First-principles data

* Mg2SeS (space group R-3m), conduction electrons: r2SCAN+SOC highest power factor normalised by the relaxation time at 300 K 7.4 ×10¹⁰ W/(m K² s), highest power factor normalised by the relaxation time at 600 K 21 ×10¹⁰ W/(m K² s), highest power factor normalised by the relaxation time at 900 K 37 ×10¹⁰ W/(m K² s)
* Rb6OBr4 (space group R-3c), conduction electrons: r2SCAN+SOC highest power factor normalised by the relaxation time at 300 K 2.6 ×10¹⁰ W/(m K² s), highest power factor normalised by the relaxation time at 600 K 7.1 ×10¹⁰ W/(m K² s), highest power factor normalised by the relaxation time at 900 K 13 ×10¹⁰ W/(m K² s)
* KNa2AuO2 (space group Pnnm), conduction electrons: r2SCAN+SOC highest power factor normalised by the relaxation time at 300 K 15 ×10¹⁰ W/(m K² s), highest power factor normalised by the relaxation time at 600 K 42 ×10¹⁰ W/(m K² s), highest power factor normalised by the relaxation time at 900 K 64 ×10¹⁰ W/(m K² s)
* cotunnite-type PbBr2 (space group Pnma), positive charge carriers (holes): HSE06+SOC highest power factor normalised by the relaxation time at 300 K 23 ×10¹⁰ W/(m K² s), highest power factor normalised by the relaxation time at 600 K 34 ×10¹⁰ W/(m K² s), highest power factor normalised by the relaxation time at 900 K 38 ×10¹⁰ W/(m K² s)
* Ba2HfSe2S2 (space group I4/mmm), conduction electrons: r2SCAN+SOC (remark: The undoped crystal's own electrons and holes change the coefficient by 10 μV/K or more up to 10¹⁸ per cm³ at 900 K, and the second set's often at heavier doping and lower temperature too. Those values hang on the gap, and on giving electrons and holes the same relaxation time. r2SCAN usually makes a gap too narrow. HSE06 gives these bands a gap of 1.27 eV) highest power factor normalised by the relaxation time at 300 K 7.0 ×10¹⁰ W/(m K² s), highest power factor normalised by the relaxation time at 600 K 13 ×10¹⁰ W/(m K² s), highest power factor normalised by the relaxation time at 900 K 19 ×10¹⁰ W/(m K² s)
* Sr2MgTeO6 (space group C2/m), electrons: r2SCAN+SOC highest power factor normalised by the relaxation time at 300 K 2.8 ×10¹⁰ W/(m K² s), highest power factor normalised by the relaxation time at 600 K 7.6 ×10¹⁰ W/(m K² s), highest power factor normalised by the relaxation time at 900 K 13 ×10¹⁰ W/(m K² s)
* Sr3Ga2P4 (space group Pnnm), holes: HSE06+SOC highest power factor normalised by the relaxation time at 300 K 5.9 ×10¹⁰ W/(m K² s), highest power factor normalised by the relaxation time at 600 K 14 ×10¹⁰ W/(m K² s), highest power factor normalised by the relaxation time at 900 K 23 ×10¹⁰ W/(m K² s)
* Y(SeO3)F (space group P2_1/m), positive charge carriers (holes): r2SCAN+SOC highest power factor normalised by the relaxation time at 300 K 14 ×10¹⁰ W/(m K² s), highest power factor normalised by the relaxation time at 600 K 30 ×10¹⁰ W/(m K² s), highest power factor normalised by the relaxation time at 900 K 40 ×10¹⁰ W/(m K² s)
* Ca3Ti2O7 (space group I4/mmm), conduction electrons: r2SCAN+SOC highest power factor normalised by the relaxation time at 300 K 8.6 ×10¹⁰ W/(m K² s), highest power factor normalised by the relaxation time at 600 K 21 ×10¹⁰ W/(m K² s), highest power factor normalised by the relaxation time at 900 K 32 ×10¹⁰ W/(m K² s)
* Sc2GeTe4 (space group C2/m), holes: HSE06+SOC highest power factor normalised by the relaxation time at 300 K 6.2 ×10¹⁰ W/(m K² s), highest power factor normalised by the relaxation time at 600 K 21 ×10¹⁰ W/(m K² s), highest power factor normalised by the relaxation time at 900 K 38 ×10¹⁰ W/(m K² s)
* Si2BP (space group I-42d), conduction electrons: r2SCAN+SOC (remark: The undoped crystal's own electrons and holes change the coefficient by 10 μV/K or more up to 10¹⁸ per cm³ at 600 K and up to 10¹⁹ at 900 K, and the second set's often at heavier doping and lower temperature too. Those values hang on the gap, and on giving electrons and holes the same relaxation time. r2SCAN usually makes a gap too narrow. HSE06 gives these bands a gap of 0.93 eV) highest power factor normalised by the relaxation time at 300 K 9.2 ×10¹⁰ W/(m K² s), highest power factor normalised by the relaxation time at 600 K 24 ×10¹⁰ W/(m K² s), highest power factor normalised by the relaxation time at 900 K 42 ×10¹⁰ W/(m K² s)
* YInS3 (space group P21/m), electrons: r2SCAN+SOC highest power factor normalised by the relaxation time at 300 K 4.9 ×10¹⁰ W/(m K² s), highest power factor normalised by the relaxation time at 600 K 13 ×10¹⁰ W/(m K² s), highest power factor normalised by the relaxation time at 900 K 23 ×10¹⁰ W/(m K² s)
* defect chalcopyrite HgGa2Se4, positive charge carriers (holes): HSE06+SOC max. power factor/τ (Seebeck magnitude ≥ 100 μV/K, T = 300 K) 7.2 ×10¹⁰ W/(m K² s)
* CaIn2O4 (space group Fd-3m), holes: r2SCAN+SOC highest power factor normalised by the relaxation time at 300 K 38 ×10¹⁰ W/(m K² s), highest power factor normalised by the relaxation time at 600 K 42 ×10¹⁰ W/(m K² s), highest power factor normalised by the relaxation time at 900 K 39 ×10¹⁰ W/(m K² s)
* RuAl2 (space group I4/mmm), positive charge carriers (holes): r2SCAN+SOC (remark: The undoped crystal's own electrons and holes change the coefficient by 10 μV/K or more up to 10¹⁹ per cm³ at 300 K, up to 10²⁰ at 600 K and up to 10²⁰ at 900 K, and the second set's often at heavier doping and lower temperature too. Those values hang on the overlap, and on giving electrons and holes the same relaxation time. HSE06 gives these bands a gap of 0.45 eV) highest power factor normalised by the relaxation time at 300 K 15 ×10¹⁰ W/(m K² s), highest power factor normalised by the relaxation time at 600 K 50 ×10¹⁰ W/(m K² s), highest power factor normalised by the relaxation time at 900 K 89 ×10¹⁰ W/(m K² s)
* stannite Ag2CdSnSe4, positive charge carriers (holes): r2SCAN+SOC (remark: The undoped crystal's own electrons and holes change the coefficient by 10 μV/K or more up to 10¹⁸ per cm³ at 300 K, up to 10¹⁹ at 600 K and up to 10²⁰ at 900 K, and the second set's often at heavier doping and lower temperature too. Those values, of which some even have their sign reversed, hang on the gap, and on giving electrons and holes the same relaxation time. r2SCAN usually makes a gap too narrow. HSE06 gives these bands a gap of 0.65 eV) max. power factor/τ (Seebeck magnitude ≥ 100 μV/K, T = 300 K) 9.2 ×10¹⁰ W/(m K² s)
* AgAlTe2 (space group I-42d), holes: HSE06+SOC highest power factor normalised by the relaxation time at 300 K 6.3 ×10¹⁰ W/(m K² s), highest power factor normalised by the relaxation time at 600 K 21 ×10¹⁰ W/(m K² s), highest power factor normalised by the relaxation time at 900 K 35 ×10¹⁰ W/(m K² s)
* HgGeSe (space group Pmn21), electrons: r2SCAN+SOC (remark: The undoped crystal's own electrons and holes change the coefficient by 10 μV/K or more up to 10¹⁹ per cm³ at 600 K and up to 10¹⁹ at 900 K, and the second set's often at heavier doping and lower temperature too. Those values hang on the gap, and on giving electrons and holes the same relaxation time. r2SCAN usually makes a gap too narrow. HSE06 gives these bands a gap of 0.45 eV) max. power factor/τ (Seebeck magnitude ≥ 100 μV/K, T = 300 K) 6.9 ×10¹⁰ W/(m K² s), max. power factor/τ (Seebeck magnitude ≥ 100 μV/K, T = 600 K) 23 ×10¹⁰ W/(m K² s), max. power factor/τ (Seebeck magnitude ≥ 100 μV/K, T = 900 K) 62 ×10¹⁰ W/(m K² s)
* ScAlN2 (space group Pmc2_1), conduction electrons: HSE06+SOC highest power factor normalised by the relaxation time at 300 K 12 ×10¹⁰ W/(m K² s), highest power factor normalised by the relaxation time at 600 K 30 ×10¹⁰ W/(m K² s), highest power factor normalised by the relaxation time at 900 K 50 ×10¹⁰ W/(m K² s)
* perovskite NaMgH3, conduction electrons: HSE06+SOC max. power factor/τ (Seebeck magnitude ≥ 100 μV/K, T = 300 K) 5.1 ×10¹⁰ W/(m K² s)
* CsSmS2 (space group R-3m), conduction electrons: r2SCAN+SOC highest power factor normalised by the relaxation time at 300 K 11 ×10¹⁰ W/(m K² s), highest power factor normalised by the relaxation time at 600 K 31 ×10¹⁰ W/(m K² s), highest power factor normalised by the relaxation time at 900 K 55 ×10¹⁰ W/(m K² s)
* CuInSiTe4 (space group I-4), conduction electrons: HSE06+SOC highest power factor normalised by the relaxation time at 300 K 12 ×10¹⁰ W/(m K² s), highest power factor normalised by the relaxation time at 600 K 35 ×10¹⁰ W/(m K² s), highest power factor normalised by the relaxation time at 900 K 60 ×10¹⁰ W/(m K² s)
* BaYGaS4 (space group P2_1/m), conduction electrons: r2SCAN+SOC highest power factor normalised by the relaxation time at 300 K 3.5 ×10¹⁰ W/(m K² s), highest power factor normalised by the relaxation time at 600 K 9.3 ×10¹⁰ W/(m K² s), highest power factor normalised by the relaxation time at 900 K 16 ×10¹⁰ W/(m K² s)
* Li2Ga2GeS6 (space group Fdd2), positive charge carriers (holes): HSE06+SOC highest power factor normalised by the relaxation time at 300 K 6.0 ×10¹⁰ W/(m K² s), highest power factor normalised by the relaxation time at 600 K 13 ×10¹⁰ W/(m K² s), highest power factor normalised by the relaxation time at 900 K 17 ×10¹⁰ W/(m K² s)